Compound, Symmetry, Theory, Result
orthorhombic Sr2CaSe3, Immm, r2SCAN+rVV10, unit cell volume (12 atoms) 346.6 Å³
hexagonal scandium monoselenide, P63/mmc, optB88-vdW, unit cell volume 83.93 Å³; number of atoms in the cell 4; volume per atom 20.98 Å³
cubic Rb2CaGeI6, Fm-3m, r2SCAN+rVV10, unit cell volume 1721 Å³; number of formula units Z 4; volume per atom 43.02 Å³
ZrTi2Si, P42/n, r²SCAN, unit cell volume (32 atoms) 565.8 Å³
orthorhombic GaAl2N3, Immm, SG4, unit cell volume (Z = 2) 103.5 Å³; volume per atom 8.627 Å³
trigonal Na3Nb2Se6, P-31m, r2SCAN+rVV10, unit cell volume 275.1 Å³; number of formula units Z 1; volume per atom 25.01 Å³
HfSnWSe6, P3m1, r2SCAN+rVV10, unit cell volume 214.4 Å³; number of atoms in the cell 9; volume per atom 23.82 Å³
Ag2CdGeS2Se2, Fmm2, r²SCAN, unit cell volume 789.2 Å³; number of atoms in the cell 32
KNaGe2H6, Pm, r²SCAN, unit cell volume 156.1 Å³; number of formula units Z 1
orthorhombic Hf2Te11, Amm2, r2SCAN+D4, unit cell volume (52 atoms) 1841 Å³
orthorhombic LaSiAs3, Pbca, r²SCAN, unit cell volume (Z = 8) 952.4 Å³; volume per atom 23.81 Å³
orthorhombic AlGaGeO5, Cmc21, GGA-PBEsol, unit cell volume 332.5 Å³; number of formula units Z 4